First-principles data

[DFT-PBE] SnCu2 in I4/mmm: unit cell volume = 96.74 Å³, number of atoms in the cell = 6
[MACE-MPA-0 (machine-learned potential)] monoclinic La2RhFeSi4 in Pm, #6: cell volume = 148.7 Å³, number of atoms in the cell = 8
[DFT (r2SCAN)] TlNbTeO6 in Ima2: volume of the unit cell (Z = 4) = 549.4 Å³
[DFT (r2SCAN)] SrLa2Ni in C2/m: volume of the unit cell (8 atoms) = 302.6 Å³
[DFT (r2SCAN)] tetragonal CuGa4AlTe8 in P-42m, #111: volume of the unit cell (Z = 1) = 426.5 Å³
[SevenNet-l3i5 (machine-learned potential)] tetragonal ThCoSi3 in I4mm, #107: unit cell volume = 165.6 Å³, number of atoms in the cell = 10
[DFT (r2SCAN)] rock-salt AgBr in Fm-3m: volume of the unit cell = 193.5 Å³, number of atoms in the cell = 8
[PET-MAD-S 1.6 (machine-learned potential)] SnGe2Te3 in I4/mmm: volume of the unit cell = 344.5 Å³, number of formula units Z = 2
[SevenNet-0 (machine-learned potential)] orthorhombic HfSnO4 in Pmn21, #31: unit cell volume (12 atoms) = 151.9 Å³, volume per atom = 12.66 Å³
[DFT-PBEsol] alpha-SnS in Pnma, #62 (remark: doubtful: it relaxed to a cell whose proportions differ from the given one's by over 8%): unit cell volume (8 atoms) = 186.8 Å³
[DFT (r2SCAN)] cubic HfMnFeAl in F-43m, #216: unit-cell volume (16 atoms) = 238.2 Å³
[DFT (r2SCAN)] monoclinic Ba3V4Ag3 in C2/m, #12: unit cell volume (40 atoms) = 1085 Å³
[SevenNet-0 (machine-learned potential)] hexagonal Sn in P63/mmc, #194: unit-cell volume (8 atoms) = 293.2 Å³
[r²SCAN+rVV10] hexagonal close-packed Nb: cell volume = 36.73 Å³, number of atoms in the cell = 2
[DFT (LDA)] BaCaTi2O6 in I-42m: conventional cell volume = 232.9 Å³, number of formula units Z = 2, volume per atom = 11.64 Å³
[PET-MAD-S 1.6+D3(BJ) (machine-learned potential)] tetragonal Ga7As6N in I-4m2, #119: cell volume = 573.7 Å³, number of formula units Z = 2
[PBE+D3(BJ)] monoclinic VSnS2Se2 in Pm, #6: volume of the conventional unit cell = 127.0 Å³, number of formula units Z = 1, volume per atom = 21.17 Å³
[DFT (r2SCAN)] tetragonal TaVGe in P4/nmm, #129: cell volume = 90.94 Å³, number of formula units Z = 2
[hybrid DFT (HSE06)] LiCrGeO4 in Imma: volume of the conventional unit cell = 275.8 Å³, number of formula units Z = 4
[DFT (LDA)] triclinic PdSiS4 in P-1, #2: unit cell volume (Z = 1) = 104.8 Å³
[DFT (r2SCAN)] rhombohedral Ni3CdZn2 in R3m, #160: conventional cell volume (hexagonal axes, Z = 3) = 236.5 Å³
[DFT (r2SCAN)] orthorhombic CaTeO4 in Pbcn, #60: cell volume V = 331.0 Å³, number of atoms in the cell = 24
[hybrid DFT (HSE06)] trigonal CsSc(SO4)2 in P-3m1, #164: unit-cell volume (12 atoms) = 210.2 Å³
[DFT (LDA)] tetragonal MgLaYO4 in I4mm, #107: unit cell volume (14 atoms) = 172.7 Å³